First-principles data

SmRu2Ge2 [I4/mmm, tetragonal] / DFT-PBEsol / formation energy: -0.6 eV per atom
ZrW2S5Se [Cm, monoclinic] / r2SCAN+rVV10 / lowest optical phonon at the zone centre (negative if imaginary): 58.52 cm⁻¹
Ag4Hg3Sn2Se9 [P1, triclinic] / HSE06 with spin-orbit coupling where it matters, over all directions / mean electron effective mass: 0.17 electron masses
K2Cu5(OH)4Cl8·2H2O [Pc, monoclinic] / DFT-r2SCAN / nearest neighbours (O–H): 0.97 Å / nearest neighbours (Cu–O): 1.96 Å / nearest neighbours (Cu–Cl): 2.20 Å / nearest neighbours (K–O): 2.73 Å
NiSbO2I [P2_1/m, monoclinic] / r2SCAN+U+rVV10 / hole mass (along b): 0.44 m_e / hole mass (along c): 2.0 m_e
RbK3Ru2O8 [P-3m1] / DFT-r2SCAN / field gradient Vzz (Rb): -8.67 ×10²¹ V/m² / field gradient's asymmetry (Rb): 0.00 / quadrupole coupling size (Rb): 28.0 MHz / highest NQR line (Rb): 14.0 MHz / field gradient Vzz (Ru): 0.72 ×10²¹ V/m² / field gradient's asymmetry (Ru): 0.06
Mg3Hg2ZnS6 [P3m1, trigonal] / DFT-r2SCAN / lowest optical phonon at the zone centre (negative if imaginary): 18.87 cm⁻¹
Mn2Au [I4/mmm, tetragonal] / DFT-r2SCAN / shear modulus: 55.1 GPa / Young's modulus: 142 GPa / Poisson ratio: 0.29 / density: 10.9 g/cm³ / hydrostatic bulk modulus: 112 GPa / universal anisotropy index: 4.1
monoclinic YNbO4 / r2SCAN + spin-orbit coupling / r2SCAN gap with the coupling: 4.14 eV [experiment: optical gap 4.3 eV (luminescence excitation spectrum)]
Al0.4375Ga0.5625As0.25Sb0.75/Al0.875Ga0.125Sb heterojunction, coherently strained to (001)-oriented GaSb / HSE06 + spin-orbit coupling / electron barrier from the first layer into the second: 0.275 eV / hole barrier from the first layer into the second: 0.128 eV / calculated first layer's gap: 0.991 eV / calculated second layer's gap: 1.394 eV
anti-ThCr2Si2-type La2BiO2, Ca(Bi) center, sublattice concentration 1/5 / DFT-r2SCAN / lattice constant a: 4.153 Å / lattice constant c: 14.12 Å / mean distance from the doped site to its 20 nearest neighbours: 3.857 Å / change in volume per atom: 2.935 %
CsSrVBr6 [P312, trigonal] / r2SCAN+U+rVV10 / field gradient Vzz (Br): 19.8 ×10²¹ V/m² / field gradient's asymmetry (Br): 0.39 / quadrupole coupling size (Br): 148 MHz / highest NQR line (Br): 75.6 MHz